[r2SCAN+rVV10] C4H8BrNO2 (P2_12_12_1, orthorhombic): mean electron effective mass = 4.90 electron masses
[TASK] Hg2Pb2Se3Te (P3m1, trigonal): mean electron effective mass = 0.20 electron masses
[DFT (PBEsol)] Cd5Mg2Se7 (R3m, rhombohedral): mean electron effective mass = 0.09 electron masses
[DFT (r2SCAN)] CdBe3S3Se (Pmm2): mean electron effective mass = 0.40 electron masses
[DFT (r2SCAN)] Bi2YLi3S6 (C2/m, monoclinic): mean electron effective mass = 0.52 electron masses
[r2SCAN+rVV10] Sn3SrSe4 (Pm, monoclinic): mean electron effective mass = 0.27 electron masses
[r2SCAN+rVV10] PbNaCsS2 (C2/m, monoclinic): mean electron effective mass = 0.92 electron masses
[HSEsol] PdS2Br6 (P-1, triclinic) (remark: doubtful): mean electron effective mass = 1.31 electron masses
[DFT (r2SCAN)] WLuN3 (C2/m, monoclinic): mean electron effective mass = 0.46 electron masses
[DFT (r2SCAN)] ordered Rb0.25K0.75H (Pm-3m, cubic): mean electron effective mass = 0.56 electron masses
[DFT (r2SCAN)] Mg3CaCs4F12 (R-3m, rhombohedral): mean electron effective mass = 0.46 electron masses
[HISS] SnCa2SiAs4 (I-4, tetragonal): mean electron effective mass = 0.51 electron masses
[DFT (r2SCAN)] Al4Sc2Sr6O15 (C2, monoclinic): mean electron effective mass = 0.56 electron masses
[DFT (r2SCAN)] PuBiSrO6 (P-31c, trigonal): mean electron effective mass = 22.00 electron masses
[DFT (r2SCAN)] BaCa2Si3O9 (P-1): mean electron effective mass = 0.46 electron masses
[r2SCAN+rVV10] silyl fluoride (P2_1/c, monoclinic): mean electron effective mass = 0.82 electron masses